{"formula": "As4Se3SCl4", "sg": "Cm", "xc": "rVV10", "unit-cell volume [Å³]": 595.6, "number of formula units Z": 2}
{"formula": "Sc₃Zr", "sg": "Pm3̄m, cubic", "xc": "MACE-MPA-0 (machine-learned potential)", "unit-cell volume [Å³]": 95.25, "number of formula units Z": 1}
{"formula": "LuWO4", "sg": "I41/a", "xc": "r2SCAN+U", "unit-cell volume [Å³]": 287.8, "number of atoms in the cell": 24, "volume per atom [Å³]": 11.99}
{"formula": "normal spinel magnesium indium sulfide", "xc": "MS2", "unit-cell volume [Å³]": 1251, "number of formula units Z": 8}
{"formula": "BaIn₂O₄", "sg": "Fd3̄m, cubic", "xc": "DFT (r2SCAN)", "unit-cell volume [Å³]": 899.8, "number of atoms in the cell": 56, "volume per atom [Å³]": 16.07}
{"formula": "Si7Ge", "sg": "Cm", "xc": "DFT (PBE)", "unit-cell volume [Å³]": 334.0, "number of formula units Z": 2, "volume per atom [Å³]": 20.88}
{"formula": "PdS2", "sg": "P63/mmc", "xc": "PBE+D3(BJ)", "unit-cell volume (Z = 2) [Å³]": 120.9}
{"formula": "chalcopyrite silver aluminum sulfide", "xc": "r2SCAN+D4", "unit-cell volume [Å³]": 335.5, "number of formula units Z": 4}